{"compound": "PdPt2Bi2", "space_group": "R-3m, no. 166", "method": "SevenNet-0 (machine-learned potential)", "volume of the unit cell (hexagonal axes, 15 atoms) [Å³]": 331.7, "volume per atom [Å³]": 22.11}